TmAsS in Pnma
functional: r2SCAN
conventional cell volume (Z = 4): 238.7 Å³

Cu2Th9P2O16 in R-3m
functional: r2SCAN
unit cell volume (hexagonal axes): 1325 Å³
number of atoms in the cell: 87

lanthanum rhodium phosphide (LaRhP) in P63/mmc
functional: PBE
volume of the unit cell (Z = 2): 124.6 Å³

paraelectric antimony sulfoiodide in Pnma
functional: vdW-DF-cx
unit cell volume: 338.3 Å³
number of atoms in the cell: 12

hafnium disulfide in R-3m
functional: r2SCAN+rVV10
unit cell volume (hexagonal axes, Z = 3): 220.9 Å³
volume per atom: 24.54 Å³

MnBO3 in R-3c
functional: r2SCAN
unit-cell volume (hexagonal axes): 269.3 Å³
number of formula units Z: 6

Ti2CH in R-3m
functional: r2SCAN
conventional cell volume (hexagonal axes, Z = 3): 119.2 Å³

Cs2PbF2I4 in I4/mmm
functional: HSE06
unit cell volume: 776.1 Å³
number of atoms in the cell: 18
volume per atom: 43.12 Å³

CaPt3 in R-3m
functional: r2SCAN
unit cell volume (hexagonal axes, Z = 9): 660.6 Å³
volume per atom: 18.35 Å³

intermetallic IrBi2 in P21/c
functional: PET-OMat-S+D3(BJ) (machine-learned potential)
unit cell volume: 297.5 Å³
number of formula units Z: 4
volume per atom: 24.79 Å³

lithium barium arsenide (Li2BaAs2) in I4/mmm
functional: HSEsol
volume of the unit cell: 213.0 Å³
number of formula units Z: 2

silver hexachloroplatinate in P-31m
functional: r2SCAN
cell volume: 200.5 Å³
number of formula units Z: 1